tetragonal Nb$_3$Si(100)/cubic antiperovskite K$_3$AuO(100) stack | r²SCAN+rVV10 with HSE06 band edges (remark: this method failed a lab check: a barrier's change between two metals on one substrate) | Schottky barrier to the valence band: 1.44 eV
film of Co$_3$Sc on amorphous SiO$_2$ | r²SCAN with HSE06 band edges (remark: a learned potential made the glass; doubtful) | Schottky barrier to the valence band: 5.65 eV
film of crystalline Zr$_3$TaC$_4$ on amorphous Al$_2$O$_3$, with 4.5 O/nm² at the interface | r²SCAN with HSE06 band edges (remark: a learned potential made the glass; doubtful) | Schottky barrier to the valence band: 4.68 eV
film of largely disordered NiPb on amorphous Al$_2$O$_3$, with 7 O/nm² at the interface | r²SCAN with HSE06 band edges (remark: a learned potential made the glass; doubtful) | Schottky barrier to the valence band: 3.21 eV
amorphous Y$_{0.9}$Mg$_{0.1}$O$_{1.45}$/4H-SiC interface | r²SCAN with hybrid band edges (remark: a learned potential made the glass) | valence band offset (barrier for holes): 2.506 eV
crystalline TaN on amorphous Al2O3 | r²SCAN with HSE06 band edges (remark: a learned potential made the glass; doubtful) | Schottky barrier to the valence band: 3.85 eV
P-3m1 Co2AlSi2(01-11) on I4mm Pb2ZrTiO6(110) [perovskite (100)] | r²SCAN+rVV10 with HSE06 band edges (remark: this method failed a lab check: a barrier's change between two metals on one substrate) | Schottky barrier to the valence band: 2.94 eV
largely disordered AlBa on amorphous ZrO2 with 2 O/nm² between them | r²SCAN with HSE06 band edges (remark: a learned potential made the glass; doubtful) | Schottky barrier to the valence band: 4.387 eV
film of crystalline Rh$_3$Ti on amorphous ZrO$_2$, with 4.5 O/nm² at the interface | r²SCAN with HSE06 band edges (remark: a learned potential made the glass; doubtful) | Schottky barrier to the valence band: 3.203 eV
film of largely disordered CdNb on amorphous HfO$_2$, with 7 O/nm² at the interface | r²SCAN with HSE06 band edges (remark: a learned potential made the glass; doubtful) | Schottky barrier to the valence band: 3.783 eV
film of Sb on amorphous ZrO$_2$ | r²SCAN with HSE06 band edges (remark: a learned potential made the glass; doubtful) | Schottky barrier to the valence band: 3.33 eV
film of largely disordered Tl$_3$Hf on amorphous ZrO$_2$ | r²SCAN with HSE06 band edges (remark: a learned potential made the glass; doubtful) | Schottky barrier to the valence band: 4.259 eV
film of HfLa on amorphous SiO$_2$ | r²SCAN with HSE06 band edges (remark: a learned potential made the glass; doubtful) | Schottky barrier to the valence band: 6.14 eV
film of Co$_3$Cr on amorphous SiO$_2$ | r²SCAN with HSE06 band edges (remark: a learned potential made the glass; doubtful) | Schottky barrier to the valence band: 5.026 eV
crystalline Hf3TaC4 on amorphous Al2O3 with 7 O/nm² between them | r²SCAN with HSE06 band edges (remark: a learned potential made the glass; doubtful) | Schottky barrier to the valence band: 4.26 eV
Yb/InGaP$_2$(110) | r²SCAN with HSE06 band edges (remark: this method failed a lab check: a barrier's change between two contacts on one III–V crystal; this method failed a lab check: a barrier's change between two nitrides or other such compounds on Si or Ge) | Schottky barrier to the valence band: 1.03 eV
Al3Ir on amorphous SiO2 | r²SCAN with HSE06 band edges (remark: a learned potential made the glass; doubtful) | Schottky barrier to the valence band: 5.343 eV
CaBi$_2$/ZnO(10-10) | r²SCAN with HSE06 band edges (remark: this method failed its lab check) | Schottky barrier to the valence band: 2.61 eV
amorphous Zr0.8Ta0.2O2.1 on 4H-SiC | r²SCAN with hybrid band edges (remark: a learned potential made the glass) | valence band offset (barrier for holes): 2.158 eV
NiTi on amorphous HfSiO4 | r²SCAN with HSE06 band edges (remark: a learned potential made the glass; doubtful) | Schottky barrier to the valence band: 4.82 eV
crystalline W3HfC4 on amorphous HfO2 | r²SCAN with HSE06 band edges (remark: a learned potential made the glass; doubtful) | Schottky barrier to the valence band: 3.988 eV
film of Hf$_3$Nb on amorphous HfO$_2$ | r²SCAN with HSE06 band edges (remark: a learned potential made the glass; doubtful) | Schottky barrier to the valence band: 4.298 eV
crystalline Mo3Be on amorphous ZrO2 with 7 O/nm² between them | r²SCAN with HSE06 band edges (remark: a learned potential made the glass; doubtful) | Schottky barrier to the valence band: 3.629 eV
Fm-3m ZrN(100) on I23 Bi12GeO20(100) | r²SCAN+rVV10 with HSE06 band edges (remark: this method failed a lab check: a barrier's change between two metals on one substrate) | Schottky barrier to the valence band: 3.13 eV